First-principles data

r2SCAN+rVV10 predicts that IrF4 (iridium fluoride) (Cmce, #64) has a magnetic moment of 1.0 μB per formula unit. r2SCAN predicts that Y2CoIn (P4/mmm) has a net magnetic moment of 1.01 μB per formula unit. PBEsol gives Na2LiFeH6 (sodium lithium iron hydride) (P-3m1, #164) (remark: another spin order may be lower) a magnetic moment of 1.0 μB/formula unit. WC gives Mg2CuZnO4 (R3m) (remark: another spin order may be lower) a M_tot per f.u. of 0.99 μ_B. r2SCAN predicts that SnTaS2 (tin tantalum sulfide) (P63/mmc, #194) has a magnetic moment per formula unit of 0.00 μB. r2SCAN predicts that Al23VTe12S24 (P1, #1) (remark: the magnetic order is undecided) has a net magnetic moment of 2.00 μB per formula unit. PBEsol predicts that the Co-Ni-Ag compound Co2NiAg (P21/m, #11) (remark: another spin order may be lower) has a net moment of 3.90 μB/formula unit. r2SCAN predicts that MgAl2GeN4 (P21) has a total magnetic moment of 0.00 μB per formula unit.